Computed values

formula	space group	system	method	remark	result
IrZn3	P6_3/mmc	-	r2SCAN meta-GGA	-	ratio of absorption cross-section to particle volume for a small sphere suspended in water at wavelengths of 400 to 700 nm 22 μm²/μm³; ratio of absorption cross-section to particle volume for a small sphere suspended in water at wavelengths of 700 to 1350 nm 4.5 μm²/μm³
FeCo2Al4	I4/mmm	-	r2SCAN meta-GGA	-	11 component of the elastic stiffness tensor in Voigt notation 254 GPa; 12 component of the elastic stiffness tensor in Voigt notation 70.3 GPa; 13 component of the elastic stiffness tensor in Voigt notation 79.2 GPa; 33 component of the elastic stiffness tensor in Voigt notation 230 GPa; 44 component of the elastic stiffness tensor in Voigt notation 117 GPa; 66 component of the elastic stiffness tensor in Voigt notation 113 GPa
Ba4ZnIn	P4/mmm	-	r2SCAN+rVV10	-	formation energy per atom -0.3 eV atom⁻¹
Ca5Rh3	P6_3/mcm	-	r2SCAN meta-GGA	-	ρ 4.42 g cm⁻³
Sc8SnSb5	I-4	-	r2SCAN meta-GGA	-	net magnetic moment μ 0.4 μB/atom
NiGaIO6	P-31c	-	r2SCAN meta-GGA	-	Bader partial charge averaged over Ni sites 1.42 e; Bader partial charge averaged over Ga sites 2.02 e; Bader partial charge averaged over I sites 3.62 e; Bader partial charge averaged over O sites -1.18 e
CaCuP2O7	P-1	-	r2SCAN meta-GGA	-	24 component of the elastic stiffness tensor in Voigt notation -12.6 GPa; 25 component of the elastic stiffness tensor in Voigt notation 28.3 GPa; 26 component of the elastic stiffness tensor in Voigt notation 17.6 GPa; 34 component of the elastic stiffness tensor in Voigt notation -7.4 GPa; 35 component of the elastic stiffness tensor in Voigt notation 0.3 GPa; 36 component of the elastic stiffness tensor in Voigt notation -7.0 GPa
Ba2Cu2O5	Pna2_1	(100) face, terminated by O (out of BaO), with Cu, Ba (out of BaO) and O beneath	r2SCAN meta-GGA	-	O surface-atom displacement along the outward normal, referenced to the slab center -0.73 Å
MgI2/ZrS3 bilayer	-	-	r2SCAN+rVV10 with HSE06 band edges	this method failed a lab check: barrier for holes	VBO (ZrS3 − MgI2) 0.124 eV
MgPd4O8	R-3m	under +2.4% shear between [11-20] and [1-100]	DFT (PBEsol)	-	strain energy -11.69 meV atom⁻¹; shear stress -2.782 GPa
La4Ag2N	I4/mmm	-	r2SCAN meta-GGA	-	hyperbolic spectral bandwidth Δ(ħω) 0.00 eV; average interband contribution to Im(ε) in the 800–2500 nm range 24
Ca2MgO3	P-3m1	N on O's site, site 2d at 1/3 2/3 0.85	r2SCAN with HSE06 band edges	-	luminescence band width at room temperature for capture of an electron by the defect with charge 0 0.66 eV
Ba4Ni	Fdd2	-1% (001) biaxial strain	r2SCAN meta-GGA	-	atomic volume 51 Å^3/atom
Ag3O	P-31m	-	HSE06 + SOC	-	σ_aa/τ at zero doping and T = 300 K 2.5 ×10¹⁸ per Ω m s; σ_aa/τ at zero doping and T = 600 K 7.6 ×10¹⁸ per Ω m s; σ_aa/τ at zero doping and T = 900 K 14 ×10¹⁸ per Ω m s; intrinsic c-axis conductivity per unit relaxation time (σ_c/τ) at room temperature 3.5 ×10¹⁸ per Ω m s; intrinsic c-axis conductivity per unit relaxation time (σ_c/τ) at T = 600 K 10 ×10¹⁸ per Ω m s; intrinsic c-axis conductivity per unit relaxation time (σ_c/τ) at T = 900 K 19 ×10¹⁸ per Ω m s
Rb2SmAcSe4	P2/m	-	r2SCAN+rVV10	-	electron density-of-states effective mass 0.83 mₑ; N_c at room temperature 1.9e+19 cm^-3; energy difference between the first and second conduction bands 0.07 eV; m_h* 0.97 mₑ; m*_DOS,h 1.4 mₑ; N_v at room temperature 4.1e+19 cm^-3
WCoB	Pnma	(210) surface, no spin	r2SCAN meta-GGA	-	electron work function 5.0 eV